Computed values

crystal  symmetry  functional  result
Na(NH3)I  P2_1/m  r2SCAN+rVV10  volume of the conventional unit cell (12 atoms) 202.4 Å³
CuInGe2O6  R3  SG4  volume of the conventional unit cell (hexagonal axes) 305.2 Å³; number of atoms in the cell 30
Fe3Ni2Pt6Sn2  I-43m  r2SCAN  volume of the conventional unit cell 777.4 Å³; number of atoms in the cell 52
Cs3Ag2Cl2Br3  I4/mmm  MACE-MPA-0 (machine-learned potential)  volume of the conventional unit cell 787.8 Å³; number of formula units Z 2
SrNbP2O8  C2/m  HSE06  volume of the conventional unit cell (24 atoms) 330.9 Å³; volume per atom 13.79 Å³
HfSnSe4  P-3m1  PBE+D3(BJ)  volume of the conventional unit cell 150.1 Å³; number of formula units Z 1
MgNiPt4Ga2  P4/mmm  r2SCAN  volume of the conventional unit cell 113.8 Å³; number of formula units Z 1
beta-uranyl dihydroxide  -  r2SCAN+rVV10  volume of the conventional unit cell 341.6 Å³; number of atoms in the cell 28
Cd2HgSSe2  I-4m2  Stillinger-Weber (force field)  volume of the conventional unit cell (12 atoms) 322.3 Å³
InGaO3  Cmc21  HSE06+D3(BJ)  volume of the conventional unit cell (20 atoms) 243.9 Å³; volume per atom 12.19 Å³
InFeO3  R32  SevenNet-0 (machine-learned potential)  volume of the conventional unit cell (hexagonal axes) 358.6 Å³; number of formula units Z 6
Li2MgIn  Fm-3m  PBEsol  volume of the conventional unit cell 292.0 Å³; number of formula units Z 4; volume per atom 18.25 Å³
VOBr  Pmmn  r2SCAN+rVV10  volume of the conventional unit cell 107.4 Å³; number of atoms in the cell 6; volume per atom 17.90 Å³
Ce2TaNbN6  P2_1/c  r2SCAN  volume of the conventional unit cell 253.2 Å³; number of formula units Z 2
Ir2HgGa  Fm-3m  PET-MAD-S 1.6 (machine-learned potential)  volume of the conventional unit cell 249.8 Å³; number of formula units Z 4
Ba8Sn4S15  Pca2_1  PBE  volume of the conventional unit cell (216 atoms) 6465 Å³